Computed values

formula & symmetry & theory & bulk modulus [GPa] \\
\hline
BiIrO$_4$ & C2/c & r²SCAN & 109 \\